Calculated properties

| Crystal | Method | Remark | Reversible work of separation per unit interface area [J/m2] |
|---|---|---|---|
| double-layer InSe | r²SCAN+rVV10 | this method failed a lab check: work of separation | 0.241 |